DFT results

According to SevenNet-0 (machine-learned potential), ordered Mg$_{0.5}$Zn$_{0.5}$Se (R3m) has a unit cell volume (hexagonal axes, 24 atoms) of 606.9 Å³ and a volume per atom of 25.29 Å³. According to r²SCAN, Bi$_{2}$SrBaO$_{2}$Te$_{3}$ (Cm) has a cell volume V (Z = 2) of 538.1 Å³. According to AM05, diamond cubic Si (Fd-3m) has a conventional cell volume of 162.2 Å³ and a number of atoms in the cell of 8. According to PBE, Mg3ZnSe4 (Cm) has a conventional cell volume of 416.8 Å³, a number of atoms in the cell of 16 and a volume per atom of 26.05 Å³.